1. trigonal In<sub>2</sub>Ti<sub>4</sub>CN in P-3m1, no. 164: GGA-PBEsol volume per atom 14.4 A^3/atom